Simulation summary

HfSeS on ZrSSe | r2SCAN+rVV10 with HSE06 band edges (remark: this method failed a lab check: barrier for holes) | valence-band offset (ZrSSe minus HfSeS) -0.182 eV